Computed values

- clausthalite (lead selenide), neutral lead vacancy, at the Pb-rich extreme: r2SCAN+rVV10 defect formation enthalpy ΔH_f 1.99 eV